Mo<sub>2</sub>OBr<sub>2</sub> in C2/m by a test of r2SCAN+U+rVV10's magnetic order (no splitting calculated) (remark: not an altermagnet) → mean altermagnetic splitting in HSE06 0.000 eV